Computed values

According to GGA-PBEsol, Ag₂Se₃ in Fdd2 has a unit cell volume of 956.5 Å³ and a number of formula units Z of 8.

At the SevenNet-l3i5 (machine-learned potential) level, IrRh₂Sb in I4/mmm (remark: doubtful: it relaxed to a cell whose proportions differ from the given one's by over 8%) shows a unit cell volume of 126.8 Å³ and a number of formula units Z of 2.

According to HSE06, Sr7Cu8PdO16 in C2/m has a unit cell volume (Z = 2) of 830.7 Å³.

At the vdW-DF3-opt2 level, HfSc₂MgO₆ in R3̄ shows a unit cell volume (hexagonal axes) of 362.5 Å³ and a number of atoms in the cell of 30.

According to GGA-PBEsol, RuFe₃Nb₄Sb₄ in P4̄3m has a unit cell volume of 210.8 Å³, a number of formula units Z of 1 and a volume per atom of 17.57 Å³.

According to r²SCAN, lithium zinc germanate in Pc has a unit cell volume (Z = 2) of 172.5 Å³.

According to LDA, potassium diiodoargentate in P3̄m1 has a unit cell volume of 128.6 Å³ and a number of atoms in the cell of 4.

According to r2SCAN+rVV10, YCsO₂ in P6₃/mmc has a unit cell volume of 145.7 Å³ and a number of formula units Z of 2.

According to BLYP, SnGe in P4/nmm has a unit cell volume of 104.7 Å³, a number of formula units Z of 2 and a volume per atom of 26.17 Å³.

According to r²SCAN, LaMg2Cu2Sn2 in R-3m has a unit cell volume (hexagonal axes) of 461.6 Å³, a number of formula units Z of 3 and a volume per atom of 21.98 Å³.

According to r²SCAN, MgS in R3m has a unit cell volume (hexagonal axes) of 406.4 Å³, a number of atoms in the cell of 18 and a volume per atom of 22.58 Å³.

According to EAM (force field), MoW₃ in Ama2 has a unit cell volume (16 atoms) of 265.9 Å³.